Computed values

compound & space group & functional & bulk modulus [GPa] & measured \\
\hline
BiTl$_{4}$ & R$\bar{3}$m, No. 166 & DFT-r2SCAN & 34 & - \\
bertrandite Be$_{4}$Si$_{2}$O$_{9}$H$_{2}$ & - & PET-OMat, Reuss's bound at 300 K, on a structure that the potential relaxed and DFT didn't & 73 & bulk modulus = 70 GPa (bertrandite, single crystal, isothermal, static compression) \\
Al$_{3}$PtCa$_{3}$Si$_{2}$ & P$\bar{6}$2m, No. 189 & DFT-r2SCAN & 79 & - \\
NdFe2Ge2 & I4/mmm & DFT-r2SCAN & 107 & - \\